When TaRu3 in R-3m is calculated with r2SCAN meta-GGA, the real dielectric function ε<sub>1</sub>(633 nm) is -2.4 and the imaginary permittivity ε″ at 633 nm is 32. When tetragonal PtPb<sub>3</sub>Bi in P4<sub>2</sub>/mnm is calculated with r2SCAN+rVV10, the 11 component of the elastic stiffness tensor in Voigt notation is 74.7 GPa, the 12 component of the elastic stiffness tensor in Voigt notation is 44.2 GPa, the 13 component of the elastic stiffness tensor in Voigt notation is 48.7 GPa, the 33 component of the elastic stiffness tensor in Voigt notation is 79.5 GPa, the 44 component of the elastic stiffness tensor in Voigt notation is 23.7 GPa and the 66 component of the elastic stiffness tensor in Voigt notation is 20.3 GPa. We ran HSE06 hybrid DFT on a missing vanadium atom (Va<sub>V</sub>) in β-divanadium pentoxide in P2<sub>1</sub>/m (site 2e at 0.74 0.25 0.22) and found that its (+/0) donor level above the valence band is 0.61 eV, its (+/0) donor level below the conduction band is 2.28 eV, its (0/-) acceptor level above the valence band is 1.35 eV, its (0/-) acceptor level below the conduction band is 1.54 eV, its (-/2-) double acceptor level above the valence band is 2.42 eV and its (-/2-) double acceptor level below the conduction band is 0.47 eV. We ran r2SCAN meta-GGA on tetragonal La<sub>2</sub>NHTe in I-4m2 and found that its mean onsite force constant of the lanthanum atoms is 150 N/m, its mean onsite force constant of the nitrogen atoms is 124 N/m, its mean onsite force constant of the hydrogen atoms is 55 N/m and its mean onsite force constant of the tellurium atoms is 61 N/m. When tetragonal VCu<sub>3</sub>P<sub>2</sub> in P4/nmm is calculated with r2SCAN+rVV10, the D<sub>calc</sub> is 6.19 g/cm^3, the energy relative to the most stable decomposition products is 155 meV per atom, the cohesive energy is 4.29 eV per atom and the density of states at the Fermi level is 0.50 per eV per atom. We ran r2SCAN+rVV10 on PbCdSnCl6 in P42nm and found that its formation energy relative to the convex hull is 70 meV per atom, its cohesive energy is 3.05 eV per atom, its D<sub>calc</sub> is 4.06 g/cm^3 and its formation enthalpy with spin-orbit coupling is -1.261 eV per atom. When C18H6Mn3O12 in P21/c is calculated with r2SCAN+rVV10, the spontaneous magnetization is 0.15 T. When NiAlCrO4 in P4122 is calculated with r2SCAN+U shifted to the HSE06 gap, the n<sub>∞</sub> is 1.96, the optical dielectric constant is 3.83, the optical constant n at 589 nm is 1.99, the long-wavelength birefringence is 0.003, the optical birefringence at 589 nm is 0.004 and the Abbe number V<sub>d</sub> is 38. When orthorhombic YAu<sub>7</sub>Zn<sub>5</sub> in Imm2 is calculated with r2SCAN meta-GGA, the average Bader charge of Y is 1.89 e, the average Bader charge of Au is -0.60 e and the average Bader charge of Zn is 0.46 e. We ran r2SCAN meta-GGA on tetragonal ScHfCuZn in P4mm and found that its reflectance at a wavelength of 450 nm is 45 %, its reflectance at a wavelength of 550 nm is 48 %, its reflectance at a wavelength of 633 nm is 51 % and its reflectance at a wavelength of 650 nm is 52 %. When arsenopyrite-type iridium dinitride (-1.5% uniaxial strain along [100]) is calculated with DFT (PBEsol), the lowest Γ-point phonon frequency excluding acoustic modes (imaginary reported as negative) is 178.3 1/cm. We ran DFT-LDA on a (1 0 0) slab of monoclinic V<sub>3</sub>Mo<sub>8</sub> in C2/m (9.4 Å film) and found that its density of states within about 0.2 eV of the Fermi energy is 0.852 states/eV per atom.